Calculated properties

According to HSE06+D3, CAsF5N2OSe2 (space group P21/c) (on the lattice of CAsF5N2OS2) has a theoretical smallest direct gap of 3.284 eV. At the HSE06 level, TaNb4S8 (space group P63/mmc) shows a size of the largest magnetic moment inside any tantalum atomic sphere of 0.53 Bohr magnetons.